Formula; Symmetry; Theory; Total magnetic moment per formula unit [μB]
MnRhIrAl; F-43m; r²SCAN; 0.00
Pd2Sn; Pnma; r²SCAN; 0.00
Na2SrCl4; Cmcm; r²SCAN; 0.00
Nb2MoCo; P4/mmm; SCAN+rVV10; 1.39